First-principles data

VCeSbO6 (P-31c, No. 163)
functional: r²SCAN+U
cell volume V (Z = 2): 229.3 Å³

rhombohedral FeLaO3
functional: DFT-PBE
unit cell volume (hexagonal axes, Z = 6): 368.9 Å³

VNb2N3 (Pmn21, No. 31)
functional: PET-MAD-S 1.6 (machine-learned potential)
unit cell volume (Z = 2): 122.1 Å³

Zn4CdMgO6 (Cm, No. 8)
functional: DFT (r2SCAN)
volume of the conventional unit cell (24 atoms): 299.2 Å³
volume per atom: 12.46 Å³

FeAgCl5 (C2/c, No. 15)
functional: r²SCAN+rVV10
conventional cell volume (Z = 4): 730.8 Å³
volume per atom: 26.10 Å³

Al2TiLaO6 (R32, No. 155)
functional: DFT (r2SCAN)
conventional cell volume (hexagonal axes): 306.0 Å³
number of formula units Z: 3
volume per atom: 10.20 Å³

HgCdSe2 (Pmn21, No. 31)
functional: DFT-PBE
volume of the unit cell: 241.8 Å³
number of formula units Z: 2

Ca5SrS6 (C2/m, No. 12)
functional: DFT-PBEsol
conventional cell volume (24 atoms): 553.4 Å³

Zn2BrCl3 (Fmm2)
functional: r²SCAN+D3(BJ)
unit cell volume: 1202 Å³
number of formula units Z: 8

IrBaO5 (P-1, No. 2)
functional: DFT (r2SCAN)
unit cell volume (Z = 2): 193.9 Å³

Au2Rb2SeS5 (C2, No. 5)
functional: OFR2
cell volume V: 542.3 Å³
number of formula units Z: 2

Si2AsP (P-6m2, No. 187)
functional: rev-vdW-DF2
unit-cell volume: 174.6 Å³
number of atoms in the cell: 8

In4YP5 (I-4m2, No. 119)
functional: DFT (r2SCAN)
unit-cell volume: 537.2 Å³
number of formula units Z: 2

SrZrSi2O7 (C2)
functional: DFT-PBEsol
cell volume (22 atoms): 282.9 Å³

Nb4HfCN4 (R3m, No. 160)
functional: DFT (r2SCAN)
unit-cell volume (hexagonal axes, Z = 3): 330.8 Å³
volume per atom: 11.03 Å³

Ag2Cu3Pt2 (R3m, No. 160)
functional: DFT (r2SCAN)
cell volume (hexagonal axes, 21 atoms): 301.6 Å³
volume per atom: 14.36 Å³

Na3PS4 (I-43m)
functional: DFT-PBEsol
volume of the conventional unit cell (Z = 2): 331.4 Å³

Ta2TiCN2 (P-3m1, No. 164)
functional: OFR2
unit cell volume: 62.49 Å³
number of formula units Z: 1
volume per atom: 10.42 Å³

Sr3K3P2Sb (P-62m, No. 189)
functional: mBEEF
conventional cell volume: 300.8 Å³
number of formula units Z: 1

Ti4LaBa3O12 (P63/mmc, No. 194)
functional: DFT (r2SCAN)
volume of the conventional unit cell: 517.2 Å³
number of atoms in the cell: 40

Mo2Zr2C3N (R-3m, No. 166)
functional: SCAN+rVV10
cell volume V (hexagonal axes, Z = 3): 274.9 Å³

Al5RuSc (P4/mmm, No. 123)
functional: DFT-PBEsol
unit cell volume (Z = 1): 117.5 Å³
volume per atom: 16.79 Å³

EuO (Fm-3m)
functional: DFT (r2SCAN)
volume of the conventional unit cell: 128.6 Å³
number of formula units Z: 4

Ag2ZrHf (P4mm, No. 99)
functional: WC
conventional cell volume (4 atoms): 76.64 Å³
volume per atom: 19.16 Å³